- Ba2AuP (space group Fm-3m, #225), -1.5% isotropic strain within the (111) plane: DFT-PBEsol calculated smallest direct gap 0.763 eV
- Cu2ZrS3 (space group P21/m), sheet, 3 layers: rVV10 cleavage energy 0.41 J/m2
- tetragonal monoammonium phosphate: DFT-HSE06 electronic permittivity 2.27, refractive index 1.51, birefringence 0.071, reflectance below the gap 0.041, electronic polarisability 7.37 Å³ per formula unit [measured: refractive index = 1.48 (at 546 nm), size of the birefringence = 0.045 (single crystal, green light, optically negative)]
- C10H6N2S3 (space group P21): r2SCAN+rVV10 nearest neighbours (C–H) 1.08 Å, nearest neighbours (C–N) 1.34 Å, nearest neighbours (C–C) 1.37 Å, nearest neighbours (C–S) 1.64 Å
- YInSc2Al2N6 (space group Cm), +3% shear strain between [001] and [010]: DFT-PBEsol static dielectric constant 42.9
- ordered Sr3.5Ca0.5IrO6 (space group R32, #155): DFT-r2SCAN magnetisation 0.073 T
- NbVSe5 (space group P4/nmm, #129): DFT-r2SCAN calculated band gap 0.00 eV
- Rb2CoI4 (space group P21/m, #11): DFT (LDA) largest spin moment on one atom 2.346 μB
- ordered Hf0.75Zr0.25Pt3 (space group P4/mmm, #123): DFT-r2SCAN plasma frequency 2.17 eV, rms Fermi velocity 7.52 ×10⁵ m/s, resistivity times mean free path 85.7 ×10⁻¹⁶ Ω m², lowest plasma frequency 1.93 eV, highest plasma frequency 2.28 eV, resistivity times mean free path along best axis 78.0 ×10⁻¹⁶ Ω m²
- Sr2LaTaO6 (space group R-3, #148): DFT-r2SCAN calculated band gap 4.19 eV
- TlYMnSe3 (space group Cmcm, #63): r2SCAN+rVV10 shifted to the HSE06 gap calculated onset above band gap 0.26 eV, onset of direct absorption at 10 per μm 3.13 eV, direct absorption at 589 nm 0.00 per μm, efficiency of an ideal solar cell 0.5 μm thick by direct absorption 8.5 %
- Y(IO3)3 (space group P21/c, #14): DFT-r2SCAN elastic constant (C44) 22.8 GPa, elastic constant (C55) 35.1 GPa, elastic constant (C66) 18.5 GPa, elastic constant (C15) 6.4 GPa, elastic constant (C25) 1.1 GPa, elastic constant (C35) 2.4 GPa
- Hf3V2Ga6 (space group Pmmn): DFT-r2SCAN volume 16.7 Å³/atom
- ε-GaSe(0001)/palmierite-type Ba3V2O8(0001): r2SCAN+rVV10 work of separation 0.239 J/m², shortest distance across 3.50 Å, interface dipole 0.304 eV
- C10H16N4O7Zn (space group P-1): r2SCAN+rVV10 electron effective mass 5.80 m_e
- Ca2AuCu4As3 (space group P-4m2, #115), under biaxial strain of +2.4% in the (001) plane, other dimensions fixed: DFT-PBEsol calculated band gap 0.00 eV